Calculated properties

- awaruite (Ni3Fe): optB86b-vdW total magnetic moment 4.63 μB per formula unit
- LaY3Mg6 (P21/m): r²SCAN total magnetic moment 0.74 μB per formula unit